At the r2SCAN+U level, Co2(AsO4)Cl in P21/m shows an elastic constant C44 of 25.1 GPa, an elastic constant C55 of 37.0 GPa, an elastic constant C66 of 43.4 GPa, an elastic constant C15 of 13.5 GPa, an elastic constant C25 of 11.0 GPa and an elastic constant C35 of 17.1 GPa.

At the r2SCAN shifted to the HSE06 gap level, CaZr2IrO8 in Cmmm shows a calculated absorption onset relative to the band gap of 0.16 eV, an E_onset (direct absorption, α = 10/μm) of 2.00 eV, an absorption coefficient at 589 nm from direct transitions of 19 per μm and an ideal solar conversion efficiency of a 0.5 micron thick PV cell without phonon-assisted absorption of 24.3 %.

According to r2SCAN+U, Sr2NiRhO6 in I4/m has a magnetic moment per atom of 0.00 μB/atom.

According to r2SCAN+D3(BJ), HfTiSe2Te2 in Cm has an electronic density of states near the Fermi level (within about 0.2 eV) of 0.212 states/eV per atom.